First-principles data

[DFT-PBEsol] Fe2Ni (Immm): unit cell volume = 66.19 Å³, number of formula units Z = 2, volume per atom = 11.03 Å³
[optB88-vdW] B2NAs (Cmm2): unit cell volume (Z = 2) = 113.9 Å³, volume per atom = 14.23 Å³
[DFT-PBEsol] PbSe2O6 (P21/c): unit cell volume = 292.4 Å³, number of atoms in the cell = 18
[DFT-PBEsol] TaSiC2 (R3m): unit cell volume (hexagonal axes) = 145.7 Å³, number of formula units Z = 3
[r²SCAN+SOC] MoTaC2 (P3m1): unit cell volume (8 atoms) = 100.4 Å³
[DFT (r2SCAN)] Mn5Co3 (P4/mmm): unit cell volume (Z = 1) = 97.60 Å³
[DFT (r2SCAN)] HfZr2Ag2N2 (R-3m): unit cell volume (hexagonal axes) = 324.9 Å³, number of atoms in the cell = 21, volume per atom = 15.47 Å³
[MACE-MPA-0 (machine-learned potential)] AlInGaAs3 (Cc): unit cell volume = 610.6 Å³, number of atoms in the cell = 24, volume per atom = 25.44 Å³
[EAM (force field)] FePdPt2 (I4/mmm): unit cell volume = 110.8 Å³, number of atoms in the cell = 8, volume per atom = 13.85 Å³
[DFT-PBEsol] Pb2CdS3 (Immm): unit cell volume (12 atoms) = 284.5 Å³
[PET-MAD-S 1.6 (machine-learned potential)] Ag2AlF5 (Immm): unit cell volume (16 atoms) = 206.4 Å³
[DFT (r2SCAN)] SrSc2O2 (P21): unit cell volume = 1630 Å³, number of formula units Z = 16, volume per atom = 20.38 Å³
[MACE-MPA-0 (machine-learned potential)] PbSnSb2O8 (C2/m): unit cell volume = 350.5 Å³, number of formula units Z = 2, volume per atom = 14.60 Å³
[DFT-PBEsol] FeRhF6 (R-3): unit cell volume (hexagonal axes, Z = 3) = 297.2 Å³
[DFT-PBE] Mn6Co16Ge7 (Fm-3m): unit cell volume = 1462 Å³, number of formula units Z = 4
[DFT (r2SCAN)] GdAlF6 (R-3): unit cell volume (hexagonal axes) = 354.7 Å³, number of atoms in the cell = 24
[DFT (r2SCAN)] NaCl-type dysprosium monosulfide: unit cell volume (Z = 4) = 166.6 Å³, volume per atom = 20.82 Å³
[MACE-MPA-0 (machine-learned potential)] Mn4Fe2GeSi (P-4m2): unit cell volume (8 atoms) = 90.71 Å³
[DFT (r2SCAN)] MgAl2SiO6 (R-3m): unit cell volume (hexagonal axes, 30 atoms) = 315.3 Å³
[DFT-PBEsol] LiMgF3 (Cmcm): unit cell volume (20 atoms) = 195.1 Å³, volume per atom = 9.757 Å³
[DFT (r2SCAN)] Cu3GeO5 (Pmma): unit cell volume (18 atoms) = 225.0 Å³, volume per atom = 12.50 Å³
[DFT (r2SCAN)] Y2NiAuGa4 (Amm2): unit cell volume (Z = 2) = 288.3 Å³
[DFT (r2SCAN)] sc arsenic: unit cell volume = 19.82 Å³, number of atoms in the cell = 1, volume per atom = 19.82 Å³
[MACE-MPA-0 (machine-learned potential)] Ag4Pb2SiGeS8 (C2): unit cell volume = 802.9 Å³, number of formula units Z = 2